Simulation summary

Q: What does r2SCAN with HSE06 band edges give for the point defect O(F) in Al₇Sr₆O₁₆F (#122) (in the growth that favours it most) (remark: further charges may be stable)?
A: The ΔEf(q = 0) with the Fermi energy at the VBM is 1.19 eV and the ΔEf(q = -1) with the Fermi energy at the VBM is 4.33 eV.

Q: What does DFT-LDA give for hexagonal germania (-1.5% biaxial strain in the (0001) plane)?
A: The calculated smallest direct gap is 3.200 eV.
As measured, unstrained GeO2 (hexagonal, quartz type, P3121) has a band gap of 6.6 eV.

Q: What does r2SCAN+rVV10 give for fcc Cu (111) with a CrSi2-type TaGe₂ (101̄0) overlayer, fit 2?
A: The work of separation per unit area is 2.69 J/m², the minimum atom–atom distance between film and substrate is 2.45 angstrom and the contact potential difference V_CPD is -0.969 eV.

Q: What does BEEF-vdW give for SrCuSn (P63/mmc) (on the lattice of SrCuGe)?
A: The calculated VBM–CBM gap is 0.00 eV.

Task: estimate the r²SCAN result for the Pd₇CdBrF₁₅(011) surface (#1) (remark: may be polar).
Answer: E_surf 0.61 J/m²

Task: estimate the r²SCAN result for GaCoV₆ (#200) (spin-orbit: if heavy).
Answer: logarithmic average phonon frequency ω_log in r2SCAN, including any spin-orbit correction 23.4 meV, London magnetic penetration depth of the defect-free crystal (r2SCAN plus any SOC correction) 95 nm, intrinsic coherence length ξ0 5 nm, relative width of the superconducting gap distribution on the Fermi surface in r2SCAN, with any spin-orbit coupling correction 25 % and product λ⟨ω²⟩ of EPC constant and mean square phonon frequency in r2SCAN, with any SOC correction 741 meV²

Q: What does r²SCAN give for Ti5Si3 on AlGaAs2(001)?
A: The interface energy is 0.82 J/m².

Q: What does PBE0 give for the Ta(Hf)–Sc(Hf) center in HZO (#7) (an ordered alloy) (remark: some electrons of Sc_Hf–Ta_Hf(-4) may be the host's own; some electrons of Sc_Hf–Ta_Hf(-5) may be the host's own)?
A: The ε(5−/4−) − Ev is 5.97 eV.

Q: What does WC give for BiBaS₃ (#221)?
A: The DOS near EF (about ±0.2 eV) is 0.574 states/eV per atom.

Task: estimate the r2SCAN+rVV10 result for γ-Ca₂GeO₄ (010) with a cubic Si (110) overlayer.
Answer: work of separation per unit area 1.49 J/m², minimum atom–atom distance between film and substrate 1.69 angstrom and interfacial dipole shift 2.15 eV

Task: estimate the r²SCAN result for Sc4ZnGa (P21/m).
Answer: plasma energy ħω_p 2.04 eV, rms electron group velocity at EF 2.06 ×10⁵ m/s, product of resistivity and mean free path 26.1 ×10⁻¹⁶ Ω m², ħω_p,min 1.78 eV, largest intraband plasma frequency 2.25 eV and best-axis ρλ 22.1 ×10⁻¹⁶ Ω m²

Task: estimate the r2SCAN+U+rVV10 result for C₃H₄FeO₅ (#7).
Answer: elastic tensor component C46 -3.5 GPa